DFT results

When Ni$_2$As (space group Fm-3m, #225) is calculated with PBEsol, the density of states within about 0.2 eV of the Fermi level is 0.864 states/eV per atom, the mean Fermi velocity is 4.353 10⁵ m/s, the shear modulus (Hill average) is 29.83 GPa, the Young's modulus (Hill average) is 84.61 GPa, the elastic constant C11 is 184.0 GPa and the elastic constant C12 is 166.5 GPa.
When MnPt$_2$ (space group Immm, #71) (with the lattice vectors of VPt$_2$) is calculated with HSE06, the density of states within about 0.2 eV of the Fermi level is 0.419 states/eV per atom, the spin polarisation near the Fermi level is -2.62 % and the largest spin moment on one atom is 4.273 μB.
When MgHfZrPd (space group P4mm, #99) is calculated with HSE06, the density of states within about 0.2 eV of the Fermi level is 0.472 states/eV per atom and the mean Fermi velocity is 5.241 10⁵ m/s.
We ran PBEsol on YGaSi$_2$ (space group P4/mmm, #123) (with the lattice vectors of YGaAl$_2$) and found that its density of states within about 0.2 eV of the Fermi level is 0.378 states/eV per atom, its Drude plasma energy (mean over directions) is 6.787 eV, its Drude plasma energy (in the basal plane) is 6.960 eV, its Drude plasma energy (along c) is 6.426 eV, its resistivity times mean free path, ρλ (mean over directions) is 10.83 10⁻¹⁶ Ω m² and its resistivity times mean free path, ρλ (in the basal plane) is 10.45 10⁻¹⁶ Ω m².
When YScZr (space group I4mm, #107) is calculated with MS-PBEl, the density of states within about 0.2 eV of the Fermi level is 1.615 states/eV per atom and the mean Fermi velocity is 2.214 10⁵ m/s.
We ran PBEsol on Sr$_2$IrCuN$_2$ (space group Pmmm, #47) and found that its density of states within about 0.2 eV of the Fermi level is 0.318 states/eV per atom, its shear modulus (Hill average) is 51.09 GPa, its Young's modulus (Hill average) is 132.1 GPa, its Poisson's ratio (Hill average) is 0.292, its longitudinal speed of sound in a polycrystal is 4.901 km/s and its transverse speed of sound in a polycrystal is 2.654 km/s.
When Nb$_3$Au$_2$ (space group I4/mmm, #139) (uniaxial ε_[001] = +3%, ε$_⊥$ = 0) is calculated with LAK, the density of states within about 0.2 eV of the Fermi level is 0.686 states/eV per atom.
We ran r²SCAN on Cu$_2$Au$_3$Sn (space group Cmmm, #65) (with the lattice vectors of Cu$_2$In$_3$Sn) and found that its density of states within about 0.2 eV of the Fermi level is 0.314 states/eV per atom.
When CsTlTaCl6 (space group P3m1) (+3% biaxial strain in the (0001) plane) is calculated with LDA, the density of states within about 0.2 eV of the Fermi level is 1.103 states/eV per atom.
We ran rSCAN on Tl3GaAlSb5 (space group Imm2) (+1.6% biaxial strain in the (010) plane) and found that its density of states within about 0.2 eV of the Fermi level is 0.054 states/eV per atom.
We ran r2SCAN+D3(BJ)-ATM on a nanosheet of PdNb$_2$Te$_6$ (space group C2/m, #12) (number of layers: 1) and found that its density of states within about 0.2 eV of the Fermi level is 0.259 states/eV per atom.
We ran r2SCAN-L on Cu2GeS3 (space group Imm2) (at 5 GPa) and found that its density of states within about 0.2 eV of the Fermi level is 0.053 states/eV per atom.
When a (110) film of Zr2NbIn (about 12 Å thick) is calculated with PBEsol, the density of states within about 0.2 eV of the Fermi level is 1.161 states/eV per atom.
We ran PBEsol on NaIrF$_6$ (space group R-3, #148) (+1.5% [1-100] uniaxial strain) and found that its density of states within about 0.2 eV of the Fermi level is 0.961 states/eV per atom, its spin polarisation near the Fermi level is -100 %, its largest spin moment on one atom is 0.994 μB, its energy relative to the unstrained cell is 0.118 meV/atom and its uniaxial stress, positive in tension is 0.106 GPa.
When SnPt$_2$SSe$_5$ (space group P3m1, #156) (+3% biaxial strain parallel to (0001), zero out-of-plane strain) is calculated with r2SCAN+rVV10, the density of states within about 0.2 eV of the Fermi level is 0.107 states/eV per atom.
We ran SCAN+rVV10 on CoAg4Cu3 (space group P3m1) (+1.5% biaxial strain in the (10-10) plane) and found that its density of states within about 0.2 eV of the Fermi level is 0.369 states/eV per atom, its spin polarisation near the Fermi level is -21.48 % and its largest spin moment on one atom is 1.873 μB.